DFT results

YCoAl2 (Cmcm)
functional: DFT (r2SCAN)
cell volume V (16 atoms): 282.3 Å³